First-principles data

orthorhombic BaTe5 in No. 65 | r2SCAN+rVV10 | states at the Fermi level per eV per atom of its element (Ba 5d) 0.15 | states at the Fermi level per eV per atom of its element (Te 5s) 0.027 | states at the Fermi level per eV per atom of its element (Te 5p) 0.49
orthorhombic BaSn4Te5 in No. 71 | r2SCAN+rVV10 | mean Bader charge (Ba) 1.35 e | mean Bader charge (Sn) 0.71 e | mean Bader charge (Te) -0.84 e
monoclinic Co7Al3 in No. 12 | r2SCAN meta-GGA | elastic constant (C44) 76.2 GPa | elastic constant (C55) 124 GPa | elastic constant (C66) 140 GPa | elastic constant (C15) 49.1 GPa | elastic constant (C25) -23.7 GPa | elastic constant (C35) -16.2 GPa
Sc6Ga2CN in Fm-3m | r2SCAN meta-GGA | formation energy -1.05 eV/atom
cubic Au in No. 223 | Meep, on r2SCAN | wire grid's extinction ratio at 365 nm 21.2 dB | wire grid's transmittance at 365 nm 64 %
tetragonal Rb2HgSnSe4 in No. 121 | r2SCAN+rVV10 | electron effective mass 0.40 m_e
monoclinic Ti3Zn4Ga2 in No. 12 | r2SCAN meta-GGA | resistivity times mean free path along worst axis 30.9 ×10⁻¹⁶ Ω m²
monoclinic Pb3(PO4)2 in C2/c | r2SCAN+rVV10 | formation energy -2.11 eV/atom [experimental value: formation enthalpy = -620.3 kcal/mol (single crystal, 298 K)]
La2AgIn7 in P4mm | r2SCAN meta-GGA | mean Bader charge (La) 1.46 e | mean Bader charge (Ag) -0.75 e | mean Bader charge (In) -0.31 e
Ag2Ta4O11 in R-3c, N on O's site, site 36f at 0.03 0.28 0.53, in equilibrium with the phases into which the crystal would decompose | r2SCAN with HSE06 band edges | formation energy with Fermi level in mid gap 4.18 eV
trigonal Rb2GdInO4 in No. 164 | r2SCAN meta-GGA | electrons per atom (filled shells, Rb 4p) 5.9 | band centre from the valence band top (filled shells, Rb 4p) -10.21 eV | electrons per atom (filled shells, Gd 5d) 1.3 | band centre from the valence band top (filled shells, Gd 5d) -1.86 eV | electrons per atom (filled shells, Gd 4f) 7.1 | band centre from the valence band top (filled shells, Gd 4f) -1.88 eV
rhombohedral SrMg2Zn2Ga2 in No. 166 | r2SCAN meta-GGA | shear modulus 42.2 GPa | Young's modulus 99.4 GPa | Poisson ratio 0.18 | density 4.55 g/cm³ | hydrostatic bulk modulus 50.1 GPa | universal anisotropy index 0.35